| formula | space group | theory | result |
|---|---|---|---|
| orthorhombic CoFeIr8 | Cmmm, no. 65 | DFT-r2SCAN | N(E) within ~0.2 eV of EF 0.906 states/eV per atom; DOS spin polarization near EF -0.03 %; largest single-site spin moment (m_max) 3.153 μ_B |
| tetragonal CdMgGe2P4 | I-4, no. 82 | Boltzmann equation in r2SCAN+rVV10 | ratio of κL in the most conductive direction to that in the least conductive at 300 K (Boltzmann transport, r²SCAN) 1.08; lattice thermal conductivity along the least conductive direction at 300 K (BTE, r2SCAN) 12.81 W/m-K; mean phonon Γ/ω (r2SCAN+vdW, 300 K) 0.7 %; average lattice thermal conductivity at 300 K from the Boltzmann transport equation with r2SCAN 13.52 W/m-K |